DFT (r2SCAN) gives Ba6CmO8 in Fm-3m an effective density of valence states at 300 K of 4.4e+20 per cm³, a distance to the next valence band of its spin of 0.00 eV and a distance to the valence top of the other spin of 0.73 eV.